| Formula | Symmetry | Theory | Remark | Result |
|---|---|---|---|---|
| V₂TaC₃ | P6̄m2 | SevenNet-l3i5 (machine-learned potential) | without LO-TO splitting | maximum zone-center phonon frequency (no LO-TO splitting) 761 1/cm |
| RbH₂PO₃S | Cm | MACE-MPA-0 (machine-learned potential) | - | formation energy per atom -1.65 eV atom⁻¹ |